| formula | space group | theory | remark | ΔEf [eV per atom] |
|---|---|---|---|---|
| TiHfCSb | No. 187 | DFT (PBEsol) | - | -0.8 |
| SrCaSb | No. 139 | r2SCAN meta-GGA | - | -1.0 |
| IrSb₂ | No. 2 | r²SCAN+D4 | - | -0.2 |
| Cu₂Pd₅Hf | No. 139 | r2SCAN meta-GGA | - | -0.5 |
| C₁₄H₁₀O₄ | No. 13 | r²SCAN+rVV10 | - | -0.3 |
| VNaRb₂Se₄ | No. 70 | r²SCAN+rVV10 | - | -1.2 |
| Mn₄ScP₂ | No. 136 | r²SCAN+rVV10 | doubtful: it includes the strain energy of another functional's geometry | -0.6 |
| GaRhNiV | No. 119 | r2SCAN meta-GGA | - | -0.5 |